Calculated properties

Q: What does r²SCAN give for alumina (space group P21/m, no. 11)?
A: The single-crystal elastic constant C11 is 265 GPa, the single-crystal elastic constant C12 is 92.3 GPa, the single-crystal elastic constant C13 is 97.0 GPa, the single-crystal elastic constant C22 is 423 GPa, the single-crystal elastic constant C23 is 110 GPa and the single-crystal elastic constant C33 is 95.2 GPa.

Q: What does r2SCAN+rVV10 give for cobalt(II) perchlorate (space group R-3, no. 148)?
A: The single-crystal elastic constant C15 is 1.1 GPa.

Q: What does r²SCAN give for Ca2CrN3 (space group P-1, no. 2)?
A: The single-crystal elastic constant C11 is 134 GPa, the single-crystal elastic constant C12 is 67.9 GPa, the single-crystal elastic constant C13 is 74.5 GPa, the single-crystal elastic constant C22 is 232 GPa, the single-crystal elastic constant C23 is 75.9 GPa and the single-crystal elastic constant C33 is 223 GPa.

Task: estimate the r²SCAN result for Zr3ON (space group R-3).
Answer: single-crystal elastic constant C15 5.9 GPa